DFT results

AlCo<sub>2</sub>Ta<sub>2</sub>Sb (I-42d) | DFT-r2SCAN | S<sub>vib</sub> at 50 K 10.8 J/(mol K) | S<sub>vib</sub> at 100 K 45.0 J/(mol K) | S<sub>vib</sub> at 200 K 115.2 J/(mol K) | S<sub>vib</sub> at 298 K 166.8 J/(mol K) | S<sub>vib</sub> at 600 K 265.8 J/(mol K) | S<sub>vib</sub> at 1000 K 341.4 J/(mol K)
PtPd<sub>2</sub>Ca<sub>2</sub> (Immm) | DFT-r2SCAN | convex hull distance ΔE<sub>hull</sub> 31 meV atom⁻¹ | cohesive energy per atom 4.40 eV atom⁻¹ | Fermi-level density of states 0.27 per eV per atom | band value of the electronic specific heat coefficient 3.20 mJ/(mol K²) | D<sub>calc</sub> 7.79 g/cm³ | formation enthalpy with spin-orbit coupling -0.769 eV atom⁻¹
K3Nb8O21 (P63/mcm) | DFT-r2SCAN | convex hull distance ΔE<sub>hull</sub> 0.0 meV atom⁻¹ | cohesive energy per atom 6.39 eV atom⁻¹ | Fermi-level density of states 0.18 per eV per atom | band value of the electronic specific heat coefficient 13.4 mJ/(mol K²) | D<sub>calc</sub> 4.52 g/cm³
AlCa<sub>3</sub>As<sub>3</sub> (Pnma) | DFT-r2SCAN | S<sub>vib</sub> at 50 K 19.6 J/(mol K) | S<sub>vib</sub> at 100 K 72.8 J/(mol K) | S<sub>vib</sub> at 200 K 164.5 J/(mol K) | S<sub>vib</sub> at 298 K 227.5 J/(mol K) | S<sub>vib</sub> at 600 K 345.1 J/(mol K) | S<sub>vib</sub> at 1000 K 433.3 J/(mol K)
Ru<sub>3</sub>FeSi<sub>2</sub> (P4/mmm) | DFT-r2SCAN | convex hull distance ΔE<sub>hull</sub> 57 meV atom⁻¹ | cohesive energy per atom 5.96 eV atom⁻¹ | Fermi-level density of states 0.31 per eV per atom | band value of the electronic specific heat coefficient 4.38 mJ/(mol K²) | D<sub>calc</sub> 9.11 g/cm³
SnV<sub>2</sub>Nb (Ama2) | DFT-r2SCAN | convex hull distance ΔE<sub>hull</sub> 44 meV atom⁻¹ | cohesive energy per atom 4.89 eV atom⁻¹ | Fermi-level density of states 0.75 per eV per atom | band value of the electronic specific heat coefficient 7.12 mJ/(mol K²) | D<sub>calc</sub> 7.79 g/cm³ | formation enthalpy with spin-orbit coupling -0.129 eV atom⁻¹
NiSc<sub>2</sub>Y (Cmcm) | DFT-r2SCAN | convex hull distance ΔE<sub>hull</sub> 41 meV atom⁻¹ | cohesive energy per atom 4.42 eV atom⁻¹ | Fermi-level density of states 1.05 per eV per atom | band value of the electronic specific heat coefficient 9.92 mJ/(mol K²) | D<sub>calc</sub> 4.35 g/cm³
Mo<sub>2</sub>W<sub>5</sub>Ta (I4/mmm) | PBEsol+DMFT | Sommerfeld coefficient γ 8.400 mJ/(mol K²)
EuNiAmSbO6 (F-43m) | r2SCAN+U | convex hull distance ΔE<sub>hull</sub> 145 meV atom⁻¹ | Fermi-level density of states 0.81 per eV per atom | band value of the electronic specific heat coefficient 19.1 mJ/(mol K²) | D<sub>calc</sub> 9.01 g/cm³ | formation enthalpy with spin-orbit coupling -2.329 eV atom⁻¹
Zn<sub>2</sub>CuSr<sub>3</sub> (Pnma) | DFT-r2SCAN | convex hull distance ΔE<sub>hull</sub> 20 meV atom⁻¹ | cohesive energy per atom 2.18 eV atom⁻¹ | Fermi-level density of states 0.57 per eV per atom | band value of the electronic specific heat coefficient 8.10 mJ/(mol K²) | D<sub>calc</sub> 4.10 g/cm³
ordered LiTa<sub>0.125</sub>Nb<sub>0.875</sub>O<sub>3</sub> (R3) | DFT-r2SCAN | C<sub>V</sub>,m at 50 K 8.5 J/(mol K) | C<sub>V</sub>,m at 100 K 33.0 J/(mol K) | C<sub>V</sub>,m at 200 K 73.5 J/(mol K) | C<sub>V</sub>,m at 298 K 94.0 J/(mol K) | C<sub>V</sub>,m at 600 K 115.0 J/(mol K) | C<sub>V</sub>,m at 1000 K 121.0 J/(mol K)
(0001) Cu<sub>2</sub>Ni<sub>2</sub>Co surface (P-3m1), thickness t = 10.2 Å | PBEsol+DMFT | Sommerfeld coefficient γ 51.30 mJ/(mol K²)
PtNiBa<sub>2</sub>Ge<sub>6</sub> (Amm2) | PBEsol+DMFT | Sommerfeld coefficient γ 8.88 mJ/(mol K²)
Zn<sub>2</sub>SrN<sub>2</sub> (P-3m1) | DFT-r2SCAN | C<sub>V</sub>,m at 50 K 21.0 J/(mol K) | C<sub>V</sub>,m at 100 K 54.5 J/(mol K) | C<sub>V</sub>,m at 200 K 91.5 J/(mol K) | C<sub>V</sub>,m at 298 K 106.5 J/(mol K) | C<sub>V</sub>,m at 600 K 119.5 J/(mol K) | C<sub>V</sub>,m at 1000 K 123.0 J/(mol K)
La<sub>2</sub>BaO<sub>4</sub> (Fd-3m) | DFT-r2SCAN | S<sub>vib</sub> at 50 K 20.3 J/(mol K) | S<sub>vib</sub> at 100 K 61.6 J/(mol K) | S<sub>vib</sub> at 200 K 139.3 J/(mol K) | S<sub>vib</sub> at 298 K 197.4 J/(mol K) | S<sub>vib</sub> at 600 K 311.5 J/(mol K) | S<sub>vib</sub> at 1000 K 399.0 J/(mol K)
Zr<sub>3</sub>PN<sub>6</sub> (Cmc2<sub>1</sub>) | DFT-r2SCAN | convex hull distance ΔE<sub>hull</sub> 72 meV atom⁻¹ | cohesive energy per atom 6.29 eV atom⁻¹ | Fermi-level density of states 0.11 per eV per atom | band value of the electronic specific heat coefficient 2.5 mJ/(mol K²) | D<sub>calc</sub> 5.56 g/cm³
IrNi<sub>2</sub> (Cmcm) | r2SCAN, quasi-harmonic to first order, at constant pressure, with the electrons' part, if any | C<sub>p</sub>(300 K) from r2SCAN 74.1 J/(mol K)
Cd<sub>3</sub>Ca<sub>5</sub>Sr (P6<sub>3</sub>/mcm) | DFT-r2SCAN | convex hull distance ΔE<sub>hull</sub> 54 meV atom⁻¹ | cohesive energy per atom 1.92 eV atom⁻¹ | Fermi-level density of states 0.76 per eV per atom | band value of the electronic specific heat coefficient 16.11 mJ/(mol K²) | D<sub>calc</sub> 3.48 g/cm³
Ho2SeS2 (Immm) | r2SCAN, quasi-harmonic to first order, at constant pressure, with the electrons' part, if any | C<sub>p</sub>(300 K) from r2SCAN 117.5 J/(mol K)
AlFe<sub>3</sub>V<sub>2</sub>, slab cut parallel to the (101) plane, ≈11-Å-thick layer, film plane {310} in the underlying cubic frame | PBEsol+DMFT | Sommerfeld coefficient γ 31.884 mJ/(mol K²)
Pd<sub>5</sub>Cu<sub>2</sub> (C2/m) | PBEsol+DMFT | Sommerfeld coefficient γ 20.531 mJ/(mol K²)
Sn<sub>12</sub>Pt<sub>4</sub>Rb (Im-3), temperature: 300 | PET-MAD, anharmonic (SCPH), at 300 K, on a structure that the potential relaxed and DFT didn't | SCPH atomic volume at 300 K using a machine learning interatomic potential 25.52 Å^3/atom | lattice vibrational entropy at T = 300 K (SCPH, ML force field) 745 J/(mol K)
Al<sub>9</sub>Rh<sub>8</sub>Ti<sub>13</sub> (R3m) | DFT-r2SCAN | convex hull distance ΔE<sub>hull</sub> 0.0 meV atom⁻¹ | cohesive energy per atom 5.36 eV atom⁻¹ | Fermi-level density of states 0.21 per eV per atom | band value of the electronic specific heat coefficient 15.0 mJ/(mol K²) | D<sub>calc</sub> 6.07 g/cm³
GaRh<sub>3</sub>Ni (Cmcm) | DFT-r2SCAN | convex hull distance ΔE<sub>hull</sub> 68 meV atom⁻¹ | cohesive energy per atom 5.02 eV atom⁻¹ | Fermi-level density of states 0.97 per eV per atom | band value of the electronic specific heat coefficient 11.40 mJ/(mol K²) | D<sub>calc</sub> 11.06 g/cm³
AlNi<sub>2</sub>Pd (P4/mmm) | PBEsol+DMFT | Sommerfeld coefficient γ 21.648 mJ/(mol K²)
marcasite-type OsSb<sub>2</sub> | a learned potential, quasi-harmonic to first order, at constant pressure, on a structure that the potential relaxed and DFT didn't | heat capacity at constant pressure at 300 K by a learned potential 71.7 J/(mol K)
V4NiGa (Cmmm) | PBEsol+DMFT | Sommerfeld coefficient γ 12.672 mJ/(mol K²)
Al<sub>3</sub>Ta (P4/mmm) | DFT-PBEsol | entropy (298.15 K) 113.68 J/(mol K)
ZnAuCuPt (Pmmm) | DFT-r2SCAN | convex hull distance ΔE<sub>hull</sub> 21 meV atom⁻¹ | cohesive energy per atom 3.94 eV atom⁻¹ | Fermi-level density of states 0.19 per eV per atom | band value of the electronic specific heat coefficient 1.76 mJ/(mol K²) | D<sub>calc</sub> 15.09 g/cm³ | formation enthalpy with spin-orbit coupling -0.318 eV atom⁻¹
Sn<sub>6</sub>Ti<sub>6</sub>Zr (P6/mmm) | DFT-r2SCAN | convex hull distance ΔE<sub>hull</sub> 0.0 meV atom⁻¹ | cohesive energy per atom 4.54 eV atom⁻¹ | Fermi-level density of states 0.47 per eV per atom | band value of the electronic specific heat coefficient 14.4 mJ/(mol K²) | D<sub>calc</sub> 6.82 g/cm³ | formation enthalpy with spin-orbit coupling -0.435 eV atom⁻¹
HfBa<sub>4</sub>As<sub>4</sub> (P4<sub>2</sub>/nmc) | r2SCAN+rVV10 | C<sub>V</sub>,m at 50 K 119.7 J/(mol K) | C<sub>V</sub>,m at 100 K 181.8 J/(mol K) | C<sub>V</sub>,m at 200 K 211.5 J/(mol K) | C<sub>V</sub>,m at 298 K 218.7 J/(mol K) | C<sub>V</sub>,m at 600 K 223.2 J/(mol K) | C<sub>V</sub>,m at 1000 K 224.1 J/(mol K)
NiZr<sub>2</sub>SbP (P6<sub>3</sub>/mmc) | PBEsol+DMFT | Sommerfeld coefficient γ 7.325 mJ/(mol K²)